Simulation summary

compound & symmetry & functional & result \\
\hline
Ti6LiZn2Sn3 & C2/m & r2SCAN & conventional cell volume (24 atoms) 412.1 Å³ \\
BeInAlSe3S & P1 & r²SCAN+rVV10 & conventional cell volume 161.4 Å³; number of formula units Z 1 \\
Sc$_{4}$RuNi$_{6}$Al$_{6}$ & No. 229 & PBE & volume of the unit cell 506.6 Å³; number of atoms in the cell 34 \\
Mg$_{4}$In$_{5}$Ga & No. 2 & r2SCAN & conventional cell volume (10 atoms) 225.5 Å³ \\
A15 V3Si & Pm-3n & r2SCAN & conventional cell volume 102.3 Å³; number of formula units Z 2; volume per atom 12.79 Å³ \\
CuGe$_{2}$As$_{3}$ & No. 8 & HSEsol & unit cell volume (Z = 2) 257.3 Å³; volume per atom 21.44 Å³ \\
Mn2CoPd & P4/mmm & PET-OMat-S (machine-learned potential) & volume of the unit cell 53.88 Å³; number of formula units Z 1; volume per atom 13.47 Å³ \\
YAuGe & No. 186 & LAK & unit cell volume (Z = 2) 130.5 Å³ \\
Al$_{2}$STe$_{2}$ & No. 44 & optB88-vdW & cell volume (Z = 2) 298.2 Å³ \\
HfTi2SiO8 & Immm & r2SCAN & cell volume V 245.9 Å³; number of formula units Z 2 \\
C$_{16}$H$_{22}$Br$_{6}$F$_{2}$N$_{2}$Pb & No. 2 & rVV10 & volume of the conventional unit cell (49 atoms) 601.9 Å³; volume per atom 12.28 Å³ \\
VMo$_{2}$RuCN & No. 44 & PBEsol & volume of the conventional unit cell (12 atoms) 136.2 Å³; volume per atom 11.35 Å³ \\
TmPS & No. 62 & r²SCAN+rVV10 & volume of the conventional unit cell (Z = 8) 451.0 Å³ \\
ZrSiSb & No. 139 & r2SCAN & unit cell volume (Z = 4) 244.7 Å³; volume per atom 20.39 Å³ \\
Ni$_{3}$In & No. 221 & MACE-MPA-0 (machine-learned potential) & unit cell volume (Z = 1) 52.32 Å³ \\
GST124 (GeSb$_{2}$Te$_{4}$) & No. 119 & PET-MAD-S 1.6 (machine-learned potential) & volume of the unit cell 445.2 Å³; number of formula units Z 2 \\